First-principles data

Task: estimate the r2SCAN+U result for RaPuF6 [R-3m].
Answer: ΔH_f -3.90 eV per atom

Q: What does SCAN+rVV10 give for Mg4RhNi2Ag [R-3m] (remark: doubtful: it includes the strain energy of another functional's geometry)?
A: The ΔH_f is -0.26 eV per atom.

Task: estimate the r2SCAN result for monoclinic Sr2ScSbO6.
Answer: ΔH_f -2.96 eV per atom

Task: estimate the r2SCAN+rVV10 result for C7H7NO4Se [P212121].
Answer: ΔH_f -0.38 eV per atom

Q: What does PBEsol+D3 give for RbPbSbCl6 [P312] (remark: doubtful: it relaxed to a cell whose proportions differ from the given one's by over 8%)?
A: The ΔH_f is -1.43 eV per atom.

Task: estimate the RPBE result for BaTm2ZnO5 [Pnma].
Answer: ΔH_f -2.72 eV per atom

Task: estimate the r2SCAN+rVV10 result for ZnInAsTe [R3m].
Answer: ΔH_f -0.44 eV per atom

Task: estimate the r2SCAN result for TlLaTeSe [F-43m].
Answer: ΔH_f -1.50 eV per atom

Task: estimate the r2SCAN+rVV10 result for K2Na2ThSe4 [C2/m].
Answer: ΔH_f -1.60 eV per atom

Q: What does r2SCAN give for BaLaCuThS5 [Fmmm]?
A: The ΔH_f is -2.10 eV per atom.

Q: What does r2SCAN+rVV10 give for RbAg2HfCl8 [P-1]?
A: The ΔH_f is -1.55 eV per atom.

Task: estimate the HSE06 result for Ba3Ti2S6 [I4/mmm].
Answer: ΔH_f -1.98 eV per atom

Task: estimate the r2SCAN result for AgCu [P4/nmm].
Answer: ΔH_f 0.08 eV per atom

Q: What does r2SCAN+rVV10 give for CsRbAu2O2 [Amm2]?
A: The ΔH_f is -0.87 eV per atom.

Task: estimate the mBEEF result for CaTaNbRu3 [I4/mmm].
Answer: ΔH_f -0.28 eV per atom

Task: estimate the r2SCAN result for LaPt2Sn [R-3m].
Answer: ΔH_f -0.99 eV per atom

Task: estimate the LDA result for TiMoGe4 [F222] (remark: doubtful: it includes the strain energy of another functional's geometry).
Answer: ΔH_f -0.34 eV per atom

Task: estimate the HSE06 result for V3AlN2 [P63/mmc].
Answer: ΔH_f -0.89 eV per atom

Task: estimate the BLYP result for Lu5Sn3 [P63/mcm].
Answer: ΔH_f -0.53 eV per atom

Task: estimate the r2SCAN+U result for Cu2MoO5 [I41/a].
Answer: ΔH_f -1.31 eV per atom

Q: What does r2SCAN give for SrCrO4 [Cmcm]?
A: The ΔH_f is -2.54 eV per atom.
When SrCrO4 (monoclinic, P21/c) is measured, the formation enthalpy is -1435 kJ/mol.

Q: What does r2SCAN+rVV10 give for K3Bi2CrSe6 [C2/m]?
A: The ΔH_f is -0.96 eV per atom.

Q: What does r2SCAN give for Ta2Ru [I4/mmm]?
A: The ΔH_f is -0.34 eV per atom.

Q: What does r2SCAN+rVV10 give for Ca4NTe2 [I4/mmm]?
A: The ΔH_f is -1.44 eV per atom.

Task: estimate the vdW-DF-C09 result for KNaTa2O6 [Amm2] (remark: doubtful: it includes the strain energy of another functional's geometry).
Answer: ΔH_f -2.95 eV per atom

Q: What does mBEEF give for Sn3PtSSe7 [Cm] (remark: doubtful: it includes the strain energy of another functional's geometry)?
A: The ΔH_f is -0.33 eV per atom.

Task: estimate the r2SCAN result for Ti5BSb3 [P63/mcm].
Answer: ΔH_f -0.67 eV per atom

Q: What does r2SCAN+rVV10 give for U3Sb2Te [P-3m1]?
A: The ΔH_f is -0.76 eV per atom.

Q: What does r2SCAN give for Ir2Pt [Immm]?
A: The ΔH_f is 0.07 eV per atom.

Q: What does rMS-RPBEl give for In2Al2SbAs3 [Cmmm]?
A: The ΔH_f is -0.03 eV per atom.

Q: What does rev-vdW-DF2 give for LaZrSi [P4/nmm] (remark: doubtful: it includes the strain energy of another functional's geometry)?
A: The ΔH_f is -0.59 eV per atom.

Task: estimate the r2SCAN result for Ca2PdCuAl4 [Amm2].
Answer: ΔH_f -0.53 eV per atom